PBEsol+SOC predicts that fluorite-type PtGa₂ has a phonon cutoff energy of 25 meV.